Computed values

According to rev-vdW-DF2, rhombohedral Sn2GeS6 [R-3, no. 148] has a cell volume (hexagonal axes, 27 atoms) of 591.1 Å³.
At the optB86b-vdW level, Dy2CBr2 [R-3m] shows a cell volume (hexagonal axes, 15 atoms) of 351.3 Å³.
At the LDA level, C2H4N4 [P21/c] shows a cell volume (Z = 4) of 365.6 Å³.
According to r2SCAN+rVV10, tetragonal Ga2SnTe [I-42d, no. 122] has a cell volume of 471.5 Å³ and a number of formula units Z of 4.
According to r2SCAN+D3(BJ), rhombohedral AlSb [R-3m, no. 166] has a cell volume (hexagonal axes) of 277.9 Å³ and a number of atoms in the cell of 12.
According to HSE06, tetragonal TaTi3Mo2Pt2 [I4mm, no. 107] has a cell volume of 252.5 Å³ and a number of formula units Z of 2.
According to rev-vdW-DF2, Sb2Ga2SSe5 [P-3m1] has a cell volume of 240.1 Å³ and a number of formula units Z of 1.
According to r2SCAN, Ta3In [P4/mmm] has a cell volume (Z = 1) of 74.84 Å³ and a volume per atom of 18.71 Å³.
According to r2SCAN, InGaO2 [C2/c] has a cell volume (16 atoms) of 265.1 Å³.
According to PBE+U, Ca2NiB6O12 [R-3] has a cell volume (hexagonal axes, Z = 3) of 658.3 Å³.
According to r2SCAN+rVV10, tetragonal Nd4GeS3 [I4/mmm, no. 139] has a cell volume of 395.4 Å³ and a number of formula units Z of 2.
According to PET-MAD-S 1.6 (machine-learned potential), orthorhombic BaAg2 [Cmmm, no. 65] has a cell volume (6 atoms) of 176.5 Å³ and a volume per atom of 29.41 Å³.